Simulation summary

BaCa2MgSi2O8 [P-3]; DFT (PBEsol); conventional cell volume (14 atoms): 172.1 Å³
alpha-AgSbS2 [C2/c, #15]; r2SCAN+rVV10; conventional cell volume (32 atoms): 743.0 Å³
Zr2Fe3Ni [P63/mmc, #194]; DFT (r2SCAN); conventional cell volume (12 atoms): 174.7 Å³; volume per atom: 14.56 Å³
Mg2TiGeSe6 [R3]; rMS-RPBEl; conventional cell volume (hexagonal axes, 30 atoms): 694.1 Å³
V5Ta3 [P4/mmm]; OFR2; conventional cell volume: 119.3 Å³; number of formula units Z: 1; volume per atom: 14.91 Å³
CaCu2SiS4 [I-42m, #121]; DFT (PBEsol); conventional cell volume: 306.3 Å³; number of atoms in the cell: 16
Y2PdNiAl4 [Amm2]; PET-OMat-S (machine-learned potential); conventional cell volume: 296.9 Å³; number of atoms in the cell: 16; volume per atom: 18.55 Å³
OsHBr2Cl4 [C2/m, #12]; r2SCAN+D3(BJ); conventional cell volume: 393.6 Å³; number of atoms in the cell: 16
YInGaAlN4 [Pm, #6]; PET-OMAD-S (machine-learned potential); conventional cell volume: 107.7 Å³; number of atoms in the cell: 8; volume per atom: 13.46 Å³
GaB3N4 [Pm, #6]; PET-MAD-S 1.6 (machine-learned potential); conventional cell volume (Z = 1): 62.12 Å³; volume per atom: 7.765 Å³
ZnPbAsSb [Cc, #9]; DFT (r2SCAN); conventional cell volume: 474.9 Å³; number of atoms in the cell: 16
HfMoN2 [P-6m2, #187]; r2SCAN+D3(BJ)+SOC; conventional cell volume: 42.64 Å³; number of formula units Z: 1
Ti2SSe3 [Pm, #6]; rVV10; conventional cell volume: 130.8 Å³; number of formula units Z: 1
RhVS4 [P1, #1]; r2SCAN+rVV10; conventional cell volume: 1295 Å³; number of atoms in the cell: 78
PtPdSn2 [P-3m1]; DFT (PBE); conventional cell volume: 83.30 Å³; number of atoms in the cell: 4; volume per atom: 20.82 Å³
GaAl2BN4 [Pmm2, #25]; vdW-DF-C09; conventional cell volume: 91.15 Å³; number of formula units Z: 1; volume per atom: 11.39 Å³